First-principles data

r²SCAN run on Ca₅PdAu₄ in P4/mmm, no. 123 finished: energy above hull (E_hull) = 38 meV per atom, cohesive energy = 3.61 eV atom⁻¹, DOS at the Fermi level = 0.55 per eV per atom, band value of the electronic specific heat coefficient = 12.8 mJ/(mol K²), mass density = 7.88 g/cc, formation enthalpy with spin-orbit coupling = -0.790 eV atom⁻¹
r²SCAN run on ScCu2Zn5 in Immm finished: energy above hull (E_hull) = 61 meV per atom, cohesive energy = 2.58 eV atom⁻¹, DOS at the Fermi level = 0.35 per eV per atom, band value of the electronic specific heat coefficient = 6.64 mJ/(mol K²), mass density = 7.10 g/cc